First-principles data

- La5Si3P (#193): r2SCAN permittivity at 633 nm (ε1) 10, permittivity at 633 nm (ε2) 15
- Lu3AlO6 (R-3), (11-20) surface, ending in half a plane of O over O and 2 Lu, from the bulk band edges: HSE06 surface electron affinity 0.36 eV
- ScInSn (#63): r2SCAN nearest neighbours (In–In) 3.00 Å, nearest neighbours (Sc–Sn) 3.01 Å
- AgZnF6 (#163): r2SCAN (remark: without LO-TO splitting) highest zone-center phonon 586 cm⁻¹
- CsNaRuBr6 (#5): r2SCAN+rVV10 shifted to the HSE06 gap calculated onset above band gap 0.03 eV, onset of direct absorption at 10 per μm 2.54 eV, direct absorption at 589 nm 0.00 per μm, efficiency of an ideal solar cell 0.5 μm thick by direct absorption 15.7 %
- Sc4Rh7Sb6 (#229): r2SCAN interband ε2 (3 eV) 17, interband ε2 (5 eV) 7.3
- La3TeI7 (#156): r2SCAN+rVV10 field gradient Vzz (La) 2.34 ×10²¹ V/m², field gradient's asymmetry (La) 0.05, quadrupole coupling size (La) 11.7 MHz, highest NQR line (La) 2.50 MHz, field gradient Vzz (Te) 2.97 ×10²¹ V/m², field gradient's asymmetry (Te) 0.00
- In2AlSb3(010) slab (#44), 6.8-Å-thick slab: vdW-DF3-opt2 surface electron affinity 4.60 eV
- KUO3Br (#63): r2SCAN formation energy -2.84 eV per atom
- InSbSe (#6), fluorine-for-selenium substitution, 1b lattice site, (x, y, z) = (0.08, 0.5, 0.81), growth limit where this defect forms most easily: r2SCAN+rVV10 with HSE06 band edges formation energy with Fermi level at valence band top (charge +1) 0.60 eV, formation energy with Fermi level at valence band top (charge 0) 1.61 eV, formation energy with Fermi level at valence band top (charge -1) 2.32 eV
- NbAs (#109): HSE06 with spin–orbit coupling undoped Seebeck coefficient with scattering by density of states (300 K) 40 μV/K, undoped Seebeck coefficient with scattering by density of states (600 K) 31 μV/K, undoped Seebeck coefficient with scattering by density of states (900 K) 24 μV/K
- SrMo0.5Co0.5O3 (#221), substitutionally disordered alloy: r2SCAN+U mean nearest neighbour distances (Mo–O) 1.95 Å, mean nearest neighbour distances (Co–O) 2.05 Å
- LaMnSi2 (Cmcm): PBEsol current weighted mean free path at 300 K 1.4 nm, size of the currents spin polarisation 0.0 %
- Y5CuBi3 (#189): r2SCAN+rVV10 field gradient Vzz (Cu) -4.58 ×10²¹ V/m², field gradient's asymmetry (Cu) 0.00, quadrupole coupling size (Cu) 24.4 MHz, highest NQR line (Cu) 12.2 MHz
- Mn3V2O8 (Cmce): r2SCAN+U percent change of axes for 1 percent of volume (a) 0.40, percent change of axes for 1 percent of volume (b) 0.29, percent change of axes for 1 percent of volume (c) 0.31
- β-NiZn (#221): r2SCAN spin polarisation of the current, negative for the minority spin 39 %, lowest plasma frequency of any direction 6.49 eV, highest plasma frequency of any direction 6.49 eV, resistivity times mean free path 9.0 10⁻¹⁶ Ω m², resistivity times mean free path, along the best axis 9.0 10⁻¹⁶ Ω m², resistivity times mean free path, along the worst axis 9.0 10⁻¹⁶ Ω m²